Simulation summary

orthorhombic In4PNSb2 (Amm2) | LDA | density of states within about 0.2 eV of the Fermi energy 0.328 states/eV per atom